Computed values

According to r²SCAN, PdPtCu2 in R3m has a free-carrier plasma energy without interband screening of 6.63 eV, a smallest eigenvalue of the unscreened plasma frequency tensor of 5.08 eV, a quasi-static Q_LSPR (−ε1/ε2) at 633 nm of 0.58, a percentage of solar radiation absorbed by an opaque slab of 30 %, a luminous transmittance T_lum for a 10 nm thin film of 25 % and a hyperbolic window width of 0.00 eV.

At the HSE level, C₈H₂₀N₂NiO₆ in P2₁/c shows a calculated minimum direct band gap of 5.78 eV.

At the r²SCAN level, Hf2Nb2NiPd in P4mm shows a density of electronic states g(E) within roughly 0.4 eV on either side of the Fermi level of 0.766 states/eV per atom and an enthalpy of mixing ΔH_mix from the P4/nmm end members HfNbPd and HfNbNi of 9.214 meV per atom.

At the HSE level, HgZnCu₄Cd₂Ba₂ in C222 shows a transverse sound velocity vt of the polycrystalline aggregate of 1.368 km s⁻¹ and a ΘD (elastic) of 160.2 K.

At the r²SCAN level, quartz-type boron phosphate (for T = 600 K) shows a cubic anharmonicity of the forces at classical thermal amplitudes as a percentage of the harmonic term of 17, a percent 4-phonon contribution to τ⁻¹ of heat-carrying phonons of 21 and a percentage of κ_lat carried by phonon coherences of 14.

At the GAM level, a Co substitutional on Ru (CoRu) (13-fold site) in Ru₃MoSi₂ in P4/mmm (site fraction 1/12) shows a density of electronic states g(E) within roughly 0.4 eV on either side of the Fermi level of 0.467 states/eV per atom.

According to HSE, a Li substitutional on Be (LiBe) in BeGeAs₂ in I4̄2d has an acceptor ionization energy (0/-) of 0.04 eV and a (0/-) charge transition level below the CBM of 1.26 eV.

At the r²SCAN level, the Ni₃Co₃Ti₂(0001) surface in P6̄m2 shows a γ_surf of 2.3 J/m2.

According to r²SCAN, Sr2Cu4AuGe3 in P-4m2 has a calculated energy gap of 0.0 eV.

At the HSE level, Zr₈TeSe₂S in P2/m (superlattice with 2/2 periodicity) shows a cell volume per atom of 22 A^3/atom.

Experiment gives EuSO4 (Pnma) a refractive index of 1.67 (BaSO4 type, single crystal, at 589 nm, greatest principal value). According to r2SCAN and HSE06, EuSO4 in Pnma (remark: has imaginary modes) has a clamped-ion dielectric permittivity ε(∞) of 2.86, a refraction index of 1.69, a birefringence of 0.017, a below-gap reflectance of 0.066, a clamped-ion polarisability of 7.03 Å³ per formula unit and a max. polar LO freq. of 1258 cm^-1.

According to HSE, C20H12F4N2 in P21/c has a calculated energy gap of 2.8 eV.

At the PET-OMat-S (machine-learned potential) level, Al₂Cr₅Ti in P4̄m2 shows a ΔEf of 0.0 eV atom⁻¹.

According to r²SCAN, Ca substituting for Bi in tetragonal zircon BiVO4 in I41/amd (1 in 6) has a unit-cell parameter a of 7.257 Å, a lattice constant c of 6.411 Å, an average of the 8 shortest interatomic distances from the doping site of 2.444 Å and a ΔV_atom/V_atom of -1.732 %.

At the r²SCAN level, Zr₃MgN₄ in I4/mmm shows a density of electronic states g(E) within roughly 0.2 eV on either side of the Fermi level of 0.215 states/eV per atom.

At the r²SCAN level, BaAl2GeS6 in P1 shows an energy above the convex hull of 6 meV per atom, an E_coh of 4.41 eV atom⁻¹ and a mass per unit volume of 3.22 g/cc.

According to HSE, C19H16ClNO in P-1 has a calculated minimum direct band gap of 2.83 eV and a bandgap calculated with spin–orbit coupling (SOC) of 2.70 eV.

At the r²SCAN level, PrLi₃As₂ in P3̄m1 shows an electric field gradient Vzz at As of 0.80 ×10²¹ V/m², an EFG asymmetry (As) of 0.00, a magnitude of CQ(As) of 6.04 MHz and a frequency of the uppermost As NQR line of 3.02 MHz.

According to r²SCAN, AlRuHf in P6̄2m has an interband imaginary permittivity ε″ at 3 eV of 18 and an interband imaginary permittivity ε″ at 5 eV of 12.

According to r²SCAN, Ce₂Li₂O₂TeSe in P4mm has an energy above the convex hull of 11 meV per atom, an E_coh of 5.23 eV atom⁻¹, a mass per unit volume of 5.57 g/cc and a formation enthalpy with spin-orbit coupling of -2.529 eV atom⁻¹.

According to r2SCAN+U, PbIn2NpCl8 in P2/m has a cell volume per atom of 34 A^3/atom.

According to r2SCAN+rVV10, GaMgLa₂Se₅ in Cmc2₁ has a density of electronic states at εF of 0.22 per eV per atom.

According to HSE, KMn2PdBr8 in P-1 has a calculated minimum direct band gap of 1.36 eV.

According to HSE, a C–Sn defect pair (CN–SnGa) in wurtzite gallium nitride in P6₃mc has an E_bind for (C(N)–Sn(Ga))• from C(N)× + Sn(Ga)• (isolated defects minus complex) of 0.23 eV and an E_bind for (C(N)–Sn(Ga))× from C(N)′ + Sn(Ga)• (isolated defects minus complex) of 0.86 eV.

At the r²SCAN level, SnIn₈ in I4/mmm shows a plasma frequency of 8.66 eV, an rms Fermi velocity ⟨v_F²⟩^(1/2) of 13.6 ×10⁵ m/s, an electrical resistivity times electron MFP of 9.40 ×10⁻¹⁶ Ω m², a lowest Drude plasma frequency of 8.50 eV, a max. plasma freq. of 8.96 eV and a resistivity–mean free path product along the best axis of 8.81 ×10⁻¹⁶ Ω m².

At the r²SCAN level, Ca₃SF₃ in R3̄ (for T = 300 K) shows a cubic anharmonicity of the forces at classical thermal amplitudes as a percentage of the harmonic term of 20, a percent 4-phonon contribution to τ⁻¹ of heat-carrying phonons of 8 and a percentage of κ_lat carried by phonon coherences of 12.

According to r2SCAN+rVV10, LaLiTe₂ in Pmmn has an energy above the convex hull of 24 meV per atom, an E_coh of 4.31 eV atom⁻¹, a mass per unit volume of 5.38 g/cc and a formation enthalpy with spin-orbit coupling of -1.590 eV atom⁻¹.

At the WC level, FeLa₃O₆ in Cmc2₁ (spins antiparallel between neighbouring (001) planes) shows a calculated Eg^dir of 1.582 eV.

At the strained cells' stresses (r2SCAN) level, ScHgCsTe₃ in Cmcm (temperature: 300, bands: hse06, carriers: holes, doping: 19) shows a longitudinal elastic stiffness given to AMSET of 40 GPa.

According to r²SCAN, gamma''-NbNi3 in I4/mmm has a compression modulus of 230 GPa.

According to r²SCAN, CaCu4Zn8 in I4/mmm has a resistivity–mean free path product along the worst axis of 13.3 ×10⁻¹⁶ Ω m².

According to r2SCAN+rVV10, C₁₃H₁₉ClO₃ in P2₁ has a C–H nearest-neighbor distance of 1.09 Å, a C–O nearest-neighbor distance of 1.21 Å, a dNN(C–C) of 1.51 Å and a C–Cl nearest-neighbor distance of 1.80 Å.